tungsten digermanide (I4/mmm) (-1% uniaxial strain along [110]) was studied in optB88-vdW, where its average DOS within approximately ±0.2 eV of the Fermi level equals 0.326 states/eV per atom, its mean Fermi velocity ⟨vF⟩ equals 4.567 10⁵ m/s, its energy relative to the unstrained structure equals 1.620 meV atom⁻¹ and its uniaxial normal stress (compression negative) equals -3.375 GPa.